Simulation summary

When electrons in Ca3SiO (space group Pm-3m) is calculated with r2SCAN with spin–orbit coupling (remark: The undoped crystal's own electrons and holes change the coefficient by 10 μV/K or more up to 10¹⁸ per cm³ at 300 K, up to 10¹⁹ at 600 K and up to 10¹⁹ at 900 K, and the second set's often at heavier doping and lower temperature too. Those values, of which some even have their sign reversed, hang on the gap, and on giving electrons and holes the same relaxation time. r2SCAN usually makes a gap too narrow. HSE06 gives these bands a gap of 0.46 eV), the peak thermoelectric power factor per relaxation time at 300 K is 4.5 ×10¹⁰ W/(m K² s), the peak thermoelectric power factor per relaxation time at 600 K is 12 ×10¹⁰ W/(m K² s) and the peak thermoelectric power factor per relaxation time at 900 K is 20 ×10¹⁰ W/(m K² s).
When electron carriers in ZnRh2Se4 (space group Fd-3m, cubic) is calculated with HSE06 with spin–orbit coupling, the highest power factor normalised by the relaxation time at 300 K with a Seebeck coefficient of magnitude no less than 100 microvolts per K is 13 ×10¹⁰ W/(m K² s).
When p-type conduction in AgTiF5 (space group Immm, orthorhombic) is calculated with r2SCAN with spin–orbit coupling, the peak thermoelectric power factor per relaxation time at 300 K is 27 ×10¹⁰ W/(m K² s), the peak thermoelectric power factor per relaxation time at 600 K is 33 ×10¹⁰ W/(m K² s) and the peak thermoelectric power factor per relaxation time at 900 K is 30 ×10¹⁰ W/(m K² s).
We ran r2SCAN with spin–orbit coupling on electron carriers in zinc silicate phase III and found that its peak thermoelectric power factor per relaxation time at 300 K is 2.5 ×10¹⁰ W/(m K² s), its peak thermoelectric power factor per relaxation time at 600 K is 7.0 ×10¹⁰ W/(m K² s) and its peak thermoelectric power factor per relaxation time at 900 K is 13 ×10¹⁰ W/(m K² s).
When electrons in MgHf2O5 (space group Cmcm) is calculated with HSE06 with spin–orbit coupling, the peak thermoelectric power factor per relaxation time at 900 K is 26 ×10¹⁰ W/(m K² s).
When p-type conduction in HfTi2Ni2Pd2As4 (space group Pm, monoclinic) is calculated with HSE06 with spin–orbit coupling, the peak thermoelectric power factor per relaxation time at 300 K is 5.8 ×10¹⁰ W/(m K² s), the peak thermoelectric power factor per relaxation time at 600 K is 8.8 ×10¹⁰ W/(m K² s) and the peak thermoelectric power factor per relaxation time at 900 K is 7.5 ×10¹⁰ W/(m K² s).
We ran r2SCAN with spin–orbit coupling on p-type conduction in Ag2HgGeTe2Se2 (space group C2, monoclinic) (remark: The undoped crystal's own electrons and holes change the coefficient by 10 μV/K or more up to 10¹⁸ per cm³ at 300 K, up to 10¹⁹ at 600 K and up to 10²⁰ at 900 K, and the second set's often at heavier doping and lower temperature too. Those values, of which some even have their sign reversed, hang on the gap, and on giving electrons and holes the same relaxation time. r2SCAN usually makes a gap too narrow. HSE06 gives these bands a gap of 0.46 eV) and found that its peak thermoelectric power factor per relaxation time at 300 K is 12 ×10¹⁰ W/(m K² s), its peak thermoelectric power factor per relaxation time at 600 K is 31 ×10¹⁰ W/(m K² s) and its peak thermoelectric power factor per relaxation time at 900 K is 49 ×10¹⁰ W/(m K² s).
We ran HSE06 with spin–orbit coupling on electron carriers in Zr3WN6 (space group Cmc21, orthorhombic) and found that its peak thermoelectric power factor per relaxation time at 300 K is 9.1 ×10¹⁰ W/(m K² s), its peak thermoelectric power factor per relaxation time at 600 K is 25 ×10¹⁰ W/(m K² s) and its peak thermoelectric power factor per relaxation time at 900 K is 37 ×10¹⁰ W/(m K² s).
We ran r2SCAN with spin–orbit coupling on p-type conduction in CoTaTe2 (space group P3m1, trigonal) (remark: The undoped crystal's own electrons and holes change the coefficient by 10 μV/K or more up to 10¹⁹ per cm³ at 600 K and up to 10²⁰ at 900 K, and the second set's often at heavier doping and lower temperature too. Those values hang on the gap, and on giving electrons and holes the same relaxation time. r2SCAN usually makes a gap too narrow. HSE06 gives these bands a gap of 0.70 eV) and found that its peak thermoelectric power factor per relaxation time at 300 K is 8.6 ×10¹⁰ W/(m K² s), its peak thermoelectric power factor per relaxation time at 600 K is 21 ×10¹⁰ W/(m K² s) and its peak thermoelectric power factor per relaxation time at 900 K is 32 ×10¹⁰ W/(m K² s).
When electron carriers in AgCd2AlSe4 (space group I-42m, tetragonal) is calculated with r2SCAN with spin–orbit coupling, the peak thermoelectric power factor per relaxation time at 300 K is 1.5 ×10¹⁰ W/(m K² s), the peak thermoelectric power factor per relaxation time at 600 K is 4.0 ×10¹⁰ W/(m K² s) and the peak thermoelectric power factor per relaxation time at 900 K is 7.2 ×10¹⁰ W/(m K² s).
We ran HSE06 with spin–orbit coupling on electron carriers in SrCl2·2H2O (space group C2/c, monoclinic) and found that its peak thermoelectric power factor per relaxation time at 300 K is 2.6 ×10¹⁰ W/(m K² s), its peak thermoelectric power factor per relaxation time at 600 K is 7.2 ×10¹⁰ W/(m K² s) and its peak thermoelectric power factor per relaxation time at 900 K is 13 ×10¹⁰ W/(m K² s).
When electron carriers in ammonium trifluoroberyllate (NH4BeF3) (space group P21/c, monoclinic) is calculated with HSE06 with spin–orbit coupling, the peak thermoelectric power factor per relaxation time at 300 K is 3.3 ×10¹⁰ W/(m K² s), the peak thermoelectric power factor per relaxation time at 600 K is 9.5 ×10¹⁰ W/(m K² s) and the peak thermoelectric power factor per relaxation time at 900 K is 17 ×10¹⁰ W/(m K² s).
When electron carriers in RhSeF (space group P3m1, trigonal) is calculated with r2SCAN with spin–orbit coupling (remark: The undoped crystal's own electrons and holes change the coefficient by 10 μV/K or more up to 10¹⁸ per cm³ at 900 K, and the second set's often at heavier doping and lower temperature too. Those values hang on the gap, and on giving electrons and holes the same relaxation time. r2SCAN usually makes a gap too narrow. HSE06 gives these bands a gap of 1.67 eV), the highest power factor normalised by the relaxation time at 300 K with a Seebeck coefficient of magnitude no less than 100 microvolts per K is 8.5 ×10¹⁰ W/(m K² s).
We ran HSE06 with spin–orbit coupling on p-type conduction in C5H5N2NaO4 (space group P-1, triclinic) and found that its peak thermoelectric power factor per relaxation time at 300 K is 4.5 ×10¹⁰ W/(m K² s), its peak thermoelectric power factor per relaxation time at 600 K is 7.5 ×10¹⁰ W/(m K² s) and its peak thermoelectric power factor per relaxation time at 900 K is 10 ×10¹⁰ W/(m K² s).
When p-type conduction in Y2HfO5 (space group Cmcm, orthorhombic) is calculated with HSE06 with spin–orbit coupling, the peak thermoelectric power factor per relaxation time at 300 K is 12 ×10¹⁰ W/(m K² s).
When p-type conduction in BaMgZn2F8 (space group P-1, triclinic) is calculated with r2SCAN with spin–orbit coupling, the peak thermoelectric power factor per relaxation time at 300 K is 18 ×10¹⁰ W/(m K² s), the peak thermoelectric power factor per relaxation time at 600 K is 29 ×10¹⁰ W/(m K² s) and the peak thermoelectric power factor per relaxation time at 900 K is 31 ×10¹⁰ W/(m K² s).
When electron carriers in tantalum(V) nitride (Ta3N5) (space group Cmcm, orthorhombic) is calculated with HSE06 with spin–orbit coupling, the peak thermoelectric power factor per relaxation time at 300 K is 7.3 ×10¹⁰ W/(m K² s), the peak thermoelectric power factor per relaxation time at 600 K is 22 ×10¹⁰ W/(m K² s) and the peak thermoelectric power factor per relaxation time at 900 K is 44 ×10¹⁰ W/(m K² s).
When electron carriers in λ-praseodymium borate is calculated with r2SCAN with spin–orbit coupling, the peak thermoelectric power factor per relaxation time at 300 K is 14 ×10¹⁰ W/(m K² s), the peak thermoelectric power factor per relaxation time at 600 K is 26 ×10¹⁰ W/(m K² s) and the peak thermoelectric power factor per relaxation time at 900 K is 31 ×10¹⁰ W/(m K² s).
When p-type conduction in magnesium pyrovanadate (Mg2V2O7) (space group C2/c, monoclinic) is calculated with HSE06 with spin–orbit coupling (remark: The holes are so heavy that they may hop rather than move in bands, which the calculation assumes), the peak thermoelectric power factor per relaxation time at 300 K is 8.0 ×10¹⁰ W/(m K² s).
When p-type conduction in Ba2HfO4 (space group Pbam, orthorhombic) is calculated with r2SCAN with spin–orbit coupling, the peak thermoelectric power factor per relaxation time at 300 K is 20 ×10¹⁰ W/(m K² s), the peak thermoelectric power factor per relaxation time at 600 K is 28 ×10¹⁰ W/(m K² s) and the peak thermoelectric power factor per relaxation time at 900 K is 30 ×10¹⁰ W/(m K² s).
We ran r2SCAN with spin–orbit coupling on electron carriers in Sr3Lu2O6 (space group I4/mmm, tetragonal) and found that its highest power factor normalised by the relaxation time at 300 K with a Seebeck coefficient of magnitude no less than 100 microvolts per K is 3.1 ×10¹⁰ W/(m K² s).
We ran HSE06 with spin–orbit coupling on electron carriers in ordered Hg0.5Zn0.5Te (space group Pmn21, orthorhombic) and found that its peak thermoelectric power factor per relaxation time at 300 K is 0.95 ×10¹⁰ W/(m K² s), its peak thermoelectric power factor per relaxation time at 600 K is 2.6 ×10¹⁰ W/(m K² s) and its peak thermoelectric power factor per relaxation time at 900 K is 4.8 ×10¹⁰ W/(m K² s).
When holes in MgHgSn2P4 (space group I-4) is calculated with r2SCAN with spin–orbit coupling (remark: The undoped crystal's own electrons and holes change the coefficient by 10 μV/K or more up to 10¹⁸ per cm³ at 900 K, and the second set's often at heavier doping and lower temperature too. Those values hang on the gap, and on giving electrons and holes the same relaxation time. r2SCAN usually makes a gap too narrow. HSE06 gives these bands a gap of 1.33 eV), the peak thermoelectric power factor per relaxation time at 300 K is 16 ×10¹⁰ W/(m K² s), the peak thermoelectric power factor per relaxation time at 600 K is 45 ×10¹⁰ W/(m K² s) and the peak thermoelectric power factor per relaxation time at 900 K is 75 ×10¹⁰ W/(m K² s).
We ran r2SCAN with spin–orbit coupling on p-type conduction in CsLaNb2O7 (space group P4/mmm, tetragonal) and found that its peak thermoelectric power factor per relaxation time at 300 K is 12 ×10¹⁰ W/(m K² s), its peak thermoelectric power factor per relaxation time at 600 K is 29 ×10¹⁰ W/(m K² s) and its peak thermoelectric power factor per relaxation time at 900 K is 37 ×10¹⁰ W/(m K² s).